Computed values

[DFT (r2SCAN)] ReB3(11-22) (#194): specific surface energy = 1.43 J/m²
[PBEsol+DMFT at 600 K] YMn2O5 (#55): minimum of the magnetic-ion character at the VBM and at the CBM (DMFT, 0 if gapless or if the gap is set by a wide band) = 28 %
[r2SCAN+rVV10] P21 HfZrO4(001) on Fm-3m NbN(100) (remark: an idealized interface; this method failed its lab check): frozen-ion inverse interfacial capacitance = -1.5 m²/F, frozen-ion interfacial contribution to the equivalent oxide thickness = -0.5 Å
[DFT (r2SCAN)] Hf2Pd9Sb (#123): incompressibility = 180 GPa
[DFT (r2SCAN)] U2N2Se(10-10) (#164), outermost layer a half layer of Se, subsurface UN: workfunction = 3.42 eV
[DFT (r2SCAN)] elpasolite Cs2NaScF6 (#225): root-mean-square displacement of Cs along one axis at 0 K = 0.043 Å, root-mean-square displacement of Na along one axis at 0 K = 0.068 Å, root-mean-square displacement of Sc along one axis at 0 K = 0.044 Å, root-mean-square displacement of F along one axis at 0 K = 0.069 Å
[r2SCAN with HSE06 band edges] CaGe4O9 (C2), Pm on Ca's site, in the growth that favours it most: E_form at the VBM (q = +1) = -3.53 eV, E_form at the VBM (q = -1) = 5.86 eV
[PET-MAD-S 1.6 (machine-learned potential)] YZrAs (#129): lowest optical phonon frequency at Γ (imaginary shown as negative) = 109.8 cm-1
[DD-r2SCANH] CaAlON (#156): computed energy band gap = 5.98 eV
[r2SCAN+rVV10] beta-BeI2: root-mean-square displacement of Be along one axis at 298 K = 0.140 Å, root-mean-square displacement of I along one axis at 298 K = 0.146 Å
[r2SCAN+rVV10 with HSE06 band edges] F-43m GaSb(110) on F-43m InP(110) (remark: this method missed its lab check): conduction band offset E_c(film) − E_c(substrate) = 0.31 eV
[hybrid DFT (HSE06)] HfCoAl2(001) (#63), 6.6 Å thick: computed energy band gap = 0.00 eV
[DFT (r2SCAN)] RuAl2Si (Pna21): computed energy band gap = 0.00 eV
[r2SCAN+U] Na3Ni(CO3)(PO4) (P21/m): magnetization M = 0.00 μB per atom
[DFT (r2SCAN)] Sc2SbSe (#166): plasma frequency = 4.08 eV, square root of the mean-square Fermi velocity = 5.42 ×10⁵ m/s, product of resistivity and mean free path = 16.8 ×10⁻¹⁶ Ω m², lowest free-carrier plasma energy = 3.95 eV, highest plasma frequency ω_p in any direction = 4.14 eV, ρ × λ (best axis) = 16.5 ×10⁻¹⁶ Ω m²
[DFT (r2SCAN)] HoNiGe (Pnma): G = 65.4 GPa, E-modulus = 165 GPa, Poisson's ratio σ = 0.26, density = 9.50 g cm⁻³, bulk modulus B = 116 GPa, universal anisotropy index A^U = 0.20